Within r2SCAN+rVV10 with HSE06 band edges, a gallium-on-aluminum antisite in ordered Ga0.75Al0.25Sb (P-43m, cubic) (in the growth that favours it most) is found to have a charge-state 0 formation energy (EF at the VB maximum) of -0.06 eV.

Within r2SCAN+rVV10, Pu2PaRb3S6 (C2/m, monoclinic) is found to have a saturation magnetisation μ_0M_s of 0.41 T and a spin polarization at EF of 100 %.

I4/mmm SrO2(001) on Amm2 BaTiO3(100) was studied in r2SCAN+rVV10, where its work of separation W_sep equals 0.743 J/m², its d_min (film–substrate) equals 1.97 Å and its interface dipole Δ equals -0.663 eV.

GaRu4Ti3 (Pmmm, orthorhombic) was studied in r2SCAN meta-GGA, where its σ_abs/V for a small spherical nanoparticle in water at λ = 400–700 nm equals 6.6 μm²/μm³ and its σ_abs/V for a small spherical nanoparticle in water at λ = 700–1350 nm equals 2.7 μm²/μm³.

Within r2SCAN+rVV10 with HSE06 band edges, a nitrogen self-interstitial in cubic antiperovskite BiSr3N is found to have an E_ZPL (hole capture, initial charge 0) of 0.51 eV, a structural relaxation energy after a defect of charge 0 captures a hole of 0.44 eV, an average phonon energy for hole capture in charge state 0 of 99 meV and a classical barrier height Eb for nonradiative h⁺ capture at q = 0 of 0.00 eV.

Within r2SCAN+rVV10, Bi2SrBa2 (P-3m1, trigonal) (at 300 K) is found to have a lattice thermal conductivity κL in the a direction of 0.84 W m⁻¹ K⁻¹, a lattice contribution to the b-axis thermal conductivity of 0.84 W m⁻¹ K⁻¹ and a κph ∥ c of 1.1 W m⁻¹ K⁻¹.

Pbam Bi2Al4O9(100) on Fd-3m Ge(110) was studied in r2SCAN+rVV10, where its work of separation W_sep equals 1.18 J/m², its d_min (film–substrate) equals 1.83 Å and its interface dipole Δ equals -1.82 eV.

Within r2SCAN meta-GGA, InNaK2F6 (I4/m, tetragonal) (on the lattice of Rb2NaInF6) (remark: without LO-TO splitting) is found to have a highest phonon wavenumber at q = 0 (without LO–TO splitting) of 497 cm-1.

Cs2RbMo3F12 (R-3m) was studied in r2SCAN+U shifted to the HSE06 gap, where its index of refraction at 589 nm for light polarized perpendicular to the c-axis equals 1.56 and its nc(589 nm) equals 1.60.

Within r2SCAN meta-GGA, a neutral palladium monovacancy in PdPtRuTa (Pmmm, orthorhombic) (32-atom cell) is found to have an average nearest-neighbor outward relaxation at the defect site of -0.059 Å and a maximum atomic displacement in the host lattice of 0.101 Å.

Electron transport in ammonium trifluoroberyllate (P21/c, monoclinic) was studied in HSE06 + spin-orbit coupling, where its thermopower S with 1e+18 carriers/cm³ at 300 K equals -430 uV/K, its thermopower S with 1e+19 carriers/cm³ at 300 K equals -237 uV/K and its thermopower S with 1e+20 carriers/cm³ at 300 K equals -82 uV/K.

Within r2SCAN+rVV10, recoil-free γ-ray resonance absorption by neptunium-237 in HfNp2Tl2S6 (C2/m, monoclinic) is found to have a Np Mössbauer shift δ (w.r.t. NpAl2) of 19 mm/s.

PtS-type platinous oxide was studied in r2SCAN meta-GGA, where its platinum 5d occupation number per atom equals 8.4, its Pt 5d-band center vs. EF (occupied states) equals -3.30 eV, its oxygen 2p occupation number per atom equals 4.9 and its O 2p-band center vs. EF (occupied states) equals -7.24 eV.

Within r2SCAN+rVV10 with HSE06 band edges, hexagonal BN(0001)/ScPtSb(110) is found to have a valence band lineup (film measured from the substrate) of -3.42 eV and a conduction band lineup (film measured from the substrate) of 1.32 eV.

Measurements on CdAs2 (tetragonal, I4122) find a density of 5.88 g/cm³. cadmium diarsenide (P41212, tetragonal) was studied in r2SCAN+rVV10, where its G equals 21.9 GPa, its modulus of elasticity equals 57.7 GPa, its ν equals 0.32, its density equals 5.37 g/cm³, its hydrostatic bulk modulus equals 52.6 GPa and its universal anisotropy equals 0.25.

ordered Mg0.5Hg0.5Te (Pmn21, orthorhombic) was studied in GW (G0W0@r2SCAN), where its calculated electronic band gap equals 1.55 eV.

CaO(100)/Si(100) was studied in r2SCAN+rVV10 with HSE06 band edges, where its valence band lineup (film measured from the substrate) equals -3.29 eV and its conduction band lineup (film measured from the substrate) equals 0.905 eV.

C5H13NO (P212121, orthorhombic) was studied in HSE06 hybrid DFT, where its calculated electronic band gap equals 6.99 eV.

Within r2SCAN meta-GGA, the Al4NiSc (110) surface (P21/m, monoclinic) (7.6 Å film) is found to have an E_surf of 1.73 J/m².

Within LAK, the B2 potassium fluoride (110) surface (9.0 Å film) (remark: doubtful: it includes the strain energy of another functional's geometry) is found to have an E_surf of 0.45 J/m².

NbCu2CsTe4 (Pna21, orthorhombic) was studied in HSE06 hybrid DFT, where its calculated smallest direct band-gap energy Eg,dir equals 1.73 eV, its calculated electronic band gap Eg with SOC included equals 1.55 eV and its calculated min. direct gap (incl. SOC) equals 1.70 eV.

PuLiBr4 (P2/m, monoclinic) was studied in HSE06 hybrid DFT, where its calculated smallest direct band-gap energy Eg,dir equals 3.40 eV.

nickel disilicide (Cmce, orthorhombic) was studied in r2SCAN meta-GGA, where its K0 equals 165 GPa.

ZnTi4SbN2 (P-6m2, hexagonal) was studied in r2SCAN meta-GGA, where its ρλ along the worst axis equals 46.7 ×10⁻¹⁶ Ω m².